Computed values

## intermetallic NbV2Mo in P4/mmm, #123
r2SCAN results
volume: 15.0 Å³/atom

## Rh4S3OCl4 in P3m1, #156
BEEF-vdW results
remark: doubtful: it relaxed to a cell whose proportions differ from the given one's by over 8%
volume: 20.1 Å³/atom